Crystal  Space group  Theory  Density [g/cm^3]  E_coh [eV atom⁻¹]
B1 O4 Pb1 Sc1  P21/m  r2SCAN meta-GGA  6.02  6.17